Simulation summary

wurtzite ZnO, defect pair of interstitial Li and Cu incorporated on the Zn sublattice; HSE06; pair binding energy (Fermi level at the valence band maximum, positive if bound): -0.04 eV; pair binding energy (Fermi level in the middle of the gap, positive if bound): 0.16 eV; pair binding energy (Fermi level at the conduction band minimum, positive if bound): 1.06 eV; pair binding energy (neutral pair from neutral constituents, positive if bound): 1.06 eV